Simulation summary

Formula  Space group  Functional  Remark  Result
HgPt3S4 (mercury platinum sulfide)  P2/m  r2SCAN  -  volume of the conventional unit cell 166.8 Å³; number of atoms in the cell 8
BaPbSn2O6 (barium lead tin oxide)  P4/mmm  SevenNet-l3i5 (machine-learned potential)  -  volume of the unit cell (Z = 1) 143.9 Å³
MgYAu2  Fm-3m  PET-MAD-S 1.6 (machine-learned potential)  -  cell volume (Z = 4) 334.5 Å³; volume per atom 20.90 Å³
Al6P5As  C222  GFN1-xTB (tight binding)  -  cell volume (24 atoms) 514.7 Å³; volume per atom 21.45 Å³
ZnIn2Se4 (zinc indium selenide)  Fmm2  PBEsol  -  cell volume (28 atoms) 741.7 Å³
Fe2O3 (iron oxide)  I41/amd  r2SCAN+U  -  unit cell volume 900.0 Å³; number of atoms in the cell 80
Ni5Cr2O8 (nickel chromium oxide)  Immm  r2SCAN+U  -  unit cell volume 288.0 Å³; number of atoms in the cell 30; volume per atom 9.600 Å³
Ti2PdCu3Al2 intermetallic  P-4m2  r2SCAN  -  cell volume 110.5 Å³; number of atoms in the cell 8
Mo3ReS8  P-6m2  PBE+D3(BJ)  -  unit cell volume (12 atoms) 205.6 Å³
Li8Sr2Ga9 intermetallic  R3  r2SCAN  -  cell volume V (hexagonal axes) 1039 Å³; number of formula units Z 3
Sr2YFeO6 (strontium yttrium iron oxide)  Fm-3m  MACE-MPA-0 (machine-learned potential)  not the ground state  unit cell volume (40 atoms) 544.6 Å³
TiNbIr2  P4/mmm  r2SCAN  -  unit cell volume 61.48 Å³; number of formula units Z 1; volume per atom 15.37 Å³
NiFeGa2S5  R3m  r2SCAN+rVV10  -  cell volume (hexagonal axes, Z = 3) 500.3 Å³; volume per atom 18.53 Å³
MgLa6In  Cm  PBE  -  unit cell volume (Z = 2) 540.3 Å³
NaSiBO4  P21/c  r2SCAN  -  volume of the conventional unit cell 589.1 Å³; number of formula units Z 8
TiNbSi2 (titanium niobium silicide)  Immm  r2SCAN  -  unit cell volume (Z = 2) 121.1 Å³
Hf3ZnAl2 intermetallic  P4/mmm  PBEsol  -  conventional cell volume (6 atoms) 107.6 Å³
SbN2Te2  C2/m  r2SCAN+rVV10  -  unit cell volume (10 atoms) 296.0 Å³
AuCu3-type LaPd3  -  r2SCAN0  -  unit cell volume 73.56 Å³; number of formula units Z 1
Li2HCl  R-3m  PET-MAD-S 1.6 (machine-learned potential)  -  volume of the unit cell (hexagonal axes, 12 atoms) 158.3 Å³
ZnSn2O5 (zinc tin oxide)  Cmcm  HSE06  -  volume of the unit cell (Z = 4) 417.0 Å³
rock-salt TaC  Fm-3m  PBEsol  -  unit cell volume (Z = 4) 87.78 Å³
NbNiSi (niobium nickel silicide)  P42/mmc  MACE-MPA-0 (machine-learned potential)  -  unit cell volume 92.06 Å³; number of formula units Z 2; volume per atom 15.34 Å³
chalcopyrite AgGaSe2  I-42d  r2SCAN  -  unit cell volume (Z = 4) 397.7 Å³
Ti4Rh7Si6  Im-3m  r2SCAN  -  conventional cell volume (34 atoms) 480.8 Å³
NbP  P-6m2  SCAN  -  unit cell volume (2 atoms) 32.14 Å³
C2H6AuO2PS2  P-1  r2SCAN+rVV10  -  volume of the conventional unit cell (Z = 4) 713.4 Å³
RhCu4Al3 intermetallic  P3m1  OFR2  -  volume of the unit cell 104.8 Å³; number of atoms in the cell 8
Rb3AuPb4 intermetallic  Pmmn  r2SCAN+rVV10  -  unit-cell volume (16 atoms) 637.4 Å³
Sc6NbO12 (scandium niobium oxide)  R-3  r2SCAN  -  cell volume V (hexagonal axes) 650.9 Å³; number of formula units Z 3
LiSbTe2  R-3m  LDA  -  cell volume V (hexagonal axes) 318.1 Å³; number of atoms in the cell 12; volume per atom 26.51 Å³
LaGeO2N  P212121  PBE  -  conventional cell volume (Z = 4) 304.0 Å³